Crystal, Space group, System, Method, Result
Mn3Fe, Pmmm, (001) surface plane, DFT-r2SCAN, surface energy σ 1.74 J m-2
Ta2NbMo, P4/mmm, -, DFT-r2SCAN, Mo quadrupolar asymmetry parameter η_Q 0.00; magnitude of the Mo quadrupole coupling constant 0.498 MHz; highest pure quadrupole resonance frequency of molybdenum 0.149 MHz
C14H22I2N2O4PtS2, P-1, -, r2SCAN+rVV10, nearest-neighbour Pt–I distance 2.62 Å
Bi2Al4O9(010) on monoclinic gallium oxide (100), -, -, r2SCAN+rVV10 with HSE06 band edges, valence band offset of Bi2Al4O9 with respect to Ga2O3 0.77 eV; conduction band offset of Bi2Al4O9 with respect to Ga2O3 0.47 eV